First-principles data

Cu2CdGeTe3S [Cm] was studied in r2SCAN, where its cell volume equals 419.2 Å³ and its number of formula units Z equals 2.